crystal, space group, theory, remark, result
tetragonal KBaMo2O6, No. 119, r²SCAN+U, -, largest site-resolved magnetic moment 1.03 μ_B; magnetic polarization J 0.00 T; FM stabilisation energy against the most favourable competing order -48.1 meV per magnetic atom
triclinic NiCoFe2Se8, No. 2, r²SCAN+rVV10, -, largest site-resolved magnetic moment 1.23 μ_B; magnetic polarization J 0.18 T; abs(P(EF)) 98 %; FM stabilisation energy against the most favourable competing order 33 meV per magnetic atom
rhombohedral MnFeCrTcO6, No. 146, r²SCAN+U, -, largest site-resolved magnetic moment 4.08 μ_B; FM stabilisation energy against the most favourable competing order -149.5 meV per magnetic atom
monoclinic LiCr2F6, No. 7, r²SCAN+U, -, largest site-resolved magnetic moment 3.12 μ_B; magnetic polarization J 0.80 T; FM stabilisation energy against the most favourable competing order 3 meV per magnetic atom
ScOsGa2, P4/mmm, r2SCAN, -, largest site-resolved magnetic moment 0.39 μ_B; magnetic polarization J 0.10 T; abs(P(EF)) 26 %; FM stabilisation energy against the most favourable competing order 0.2 meV per magnetic atom
orthorhombic UAlB4, No. 65, r2SCAN, -, largest site-resolved magnetic moment 1.50 μ_B; magnetic polarization J 0.00 T; abs(P(EF)) 0.0 %; FM stabilisation energy against the most favourable competing order -35 meV per magnetic atom
tetragonal LiRuF4, No. 109, r2SCAN, -, largest site-resolved magnetic moment 0.62 μ_B; magnetic polarization J 0.00 T; FM stabilisation energy against the most favourable competing order -3 meV per magnetic atom
monoclinic CrPCl8, No. 15, r²SCAN+rVV10, the magnetic order is undecided, largest site-resolved magnetic moment 2.66 μ_B; magnetic polarization J 0.14 T; FM stabilisation energy against the most favourable competing order 0.0 meV per magnetic atom
Mn2VSn, Fm-3m, PBEsol, -, largest site-resolved magnetic moment 0.74 μ_B; magnetic polarization J 0.21 T; abs(P(EF)) 87 %
monoclinic Ca2CoRuO6, No. 12, r²SCAN+U+rVV10, -, largest site-resolved magnetic moment 1.50 μ_B; magnetic polarization J 0.00 T; FM stabilisation energy against the most favourable competing order -16 meV per magnetic atom
orthorhombic CsPdMoF6, No. 74, r²SCAN+U, -, largest site-resolved magnetic moment 1.69 μ_B; magnetic polarization J 0.07 T; FM stabilisation energy against the most favourable competing order -49 meV per magnetic atom
rhombohedral U3P3S, No. 161, PBE, -, largest site-resolved magnetic moment 1.86 μ_B; magnetic polarization J 0.56 T; abs(P(EF)) 69 %; FM stabilisation energy against the most favourable competing order 36 meV per magnetic atom
triclinic GdWO4Br, No. 2, r²SCAN+rVV10, the magnetic order is undecided, largest site-resolved magnetic moment 6.87 μ_B; magnetic polarization J 0.00 T; FM stabilisation energy against the most favourable competing order 0.0 meV per magnetic atom
trigonal CsFeGeO4, No. 150, r²SCAN+U, -, largest site-resolved magnetic moment 3.64 μ_B; magnetic polarization J 0.00 T; FM stabilisation energy against the most favourable competing order -303 meV per magnetic atom
monoclinic NpAsSe, No. 11, r2SCAN, -, largest site-resolved magnetic moment 3.68 μ_B; magnetic polarization J 0.00 T; abs(P(EF)) 0.0 %
hexagonal CaCuGe, No. 194, r2SCAN, -, largest site-resolved magnetic moment 0.07 μ_B; magnetic polarization J 0.06 T; abs(P(EF)) 47 %; FM stabilisation energy against the most favourable competing order 15 meV per magnetic atom